First-principles data

compound & symmetry & theory & result \\
\hline
ScBiO3 & Cc & PBE0 & unit cell volume 551.7 Å³; number of formula units Z 8 \\
AgC12 & P6/mmm & LDA & unit cell volume (Z = 1) 140.0 Å³ \\